Computed values

| Crystal | Space group | Theory | Remark | Result |
|---|---|---|---|---|
| CaHfV2O8 | I-4 | r2SCAN meta-GGA | - | M_tot per f.u. 0.00 μ_B |
| CaMnGe | P4/nmm | r2SCAN meta-GGA | - | magnetic moment per formula unit 0.00 μB |
| WReSe4 | P-6m2 | DFT (PBE) | another spin order may be lower | total magnetic moment 0.59 μB/formula unit |
| Ca4Nb2O9 | P21/c | HSE06 hybrid DFT | - | magnetic moment 0.00 μB/formula unit |
| RuCo | Pm-3m | PW91 | another spin order may be lower | total spin moment 1.57 μB/formula unit |
| KNaO | P-62m | r2SCAN meta-GGA | - | total spin moment 0.00 μB/formula unit |
| Ta2NbPN | Cmcm | r2SCAN meta-GGA | - | total magnetic moment per formula unit 0.00 μB |
| beta-tin difluoride | P212121 | r2SCAN meta-GGA | - | magnetic moment 0.00 μB per formula unit |
| Li5Al6H2F2 | R-3m | r2SCAN+rVV10 | - | magnetic moment 0.00 μB per formula unit |
| RhSn | P213 | r2SCAN meta-GGA | - | magnetic moment per formula unit 0.00 μB |
| copper sesquioxide | Fdd2 | r2SCAN+U | - | M_tot per f.u. 0.00 μ_B |
| Dy2InTe | P4/mmm | r2SCAN meta-GGA | 4f moments left out | magnetic moment per formula unit 0.00 μB |